Task: estimate the DFT-HSE06 result for rhombohedral RhCu2CsCl6 (space group R-3, no. 148) (at 6 GPa).
Answer: lowest zone-centre optic mode frequency (negative when imaginary) 42.51 cm⁻¹

Q: What does r2SCAN+rVV10 give for trigonal Hg2KRbAs2 (space group P-3m1, no. 164)?
A: The N(EF) with SOC is 0.016 per eV per atom.

Task: estimate the DFT-r2SCAN result for a monoclinic In4ScN5(010) slab (space group Cm, no. 8) (t_film = 3.5 Å).
Answer: surface energy γ 1.34 J m-2

Q: What does DFT-r2SCAN give for tetragonal GaNiFe2N (space group P4/mmm, no. 123)?
A: The partial DOS of Fe 3d states at EF per eV and Fe atom is 0.30, the partial DOS of Ni 3d states at EF per eV and Ni atom is 0.18, the partial DOS of Ga 4s states at EF per eV and Ga atom is 0.006, the partial DOS of Ga 4p states at EF per eV and Ga atom is 0.058 and the partial DOS of N 2p states at EF per eV and N atom is 0.040.

Task: estimate the DFT-r2SCAN result for hexagonal Pd4LaB (space group P6/mmm, no. 191).
Answer: B-site Vzz -0.51 ×10²¹ V/m², quadrupole asymmetry parameter for boron 0.00, absolute value of the nuclear quadrupole coupling constant of boron 0.501 MHz and highest nuclear quadrupole resonance frequency of boron 0.251 MHz

Task: estimate the DFT-HSE06 result for Hf3ZrSe4H8 (space group R3m).
Answer: ΔH_mix relative to HfSeH2 (R3m) and ZrSeH2 (R3m) -0.426 meV/atom

Task: estimate the r2SCAN with HSE06 band edges result for As_Ge in trirutile-type lithium hexafluorogermanate (under the most favorable growth conditions for the defect) (remark: further charges may be stable).
Answer: E_f(q = +1, EF = E_VBM) -4.07 eV, E_f(q = 0, EF = E_VBM) 1.31 eV and E_f(q = -1, EF = E_VBM) 6.59 eV

Task: estimate the DFT-r2SCAN result for tetragonal Ir2VTi5 (space group P-4m2, no. 115).
Answer: largest magnetic moment from the spin density integrated over an atomic sphere 0.73 μ_B and altermagnetic stabilisation energy, min E_other − min EAM -18 meV per magnetic atom

Task: estimate the DFT-r2SCAN result for tetragonal Ga2Y3 (space group P4/mbm, no. 127).
Answer: ħω_p (intraband, unscreened) 2.20 eV, lowest of the three principal unscreened plasma energies 1.95 eV, lowest plasmon frequency 13.32 eV, negative of the ratio of the real to the imaginary part of the permittivity at 633 nm 0.65, solar absorptance αs (opaque) 44 % and luminous transmittance of a 10 nm thick film 44 %

Q: What does DFT-r2SCAN give for tetragonal BiNiSr2N (space group P4/mmm, no. 123)?
A: The ΔEf is -0.71 eV atom⁻¹.

Task: estimate the DFT-r2SCAN result for tetragonal Mn2NbTi (space group P4/mmm, no. 123).
Answer: net spin moment 0.15 μ_B/atom

Task: estimate the r2SCAN+rVV10 result for Pnma Ni2Si(100) on Pnna GeAsSe(001).
Answer: shortest nearest-neighbor distance across the interface 2.25 angstrom and interface dipole Δ 0.02 eV

Q: What does DFT-r2SCAN give for Ti_Ga (site 2 of 2) in beta-gallium(III) selenide (1/12 substitution)?
A: The cell parameter a is 6.732 angstrom, the lattice parameter b is 11.86 angstrom, the c lattice constant is 6.698 angstrom, the average distance from the dopant site to its 4 nearest neighbors is 2.483 angstrom and the relative change in mean atomic volume is 1.039 %.

Task: estimate the r2SCAN+rVV10 shifted to the HSE06 gap result for triclinic C8H11N3O4Zn (space group P-1, no. 2).
Answer: threshold energy for direct absorption of 1 per micrometer 4.16 eV, calculated absorption onset energy minus bandgap 0.00 eV, threshold energy for direct absorption of 10 per micrometer 4.20 eV, linear absorption coefficient (direct transitions, 589 nm) 0.00 per μm and ideal solar cell efficiency for a 0.5 μm thick absorber with direct absorption only 0.0 %

Task: estimate the DFT-r2SCAN result for RbReO4 (space group I41/a).
Answer: electron effective mass 3.20 m_e

Q: What does r2SCAN+rVV10 give for rhombohedral MgAg2Rb2Cl6 (space group R-3m, no. 166)?
A: The in-plane (ab) electron effective mass is 0.33 m_e and the effective electron mass in the c direction is 0.63 m_e.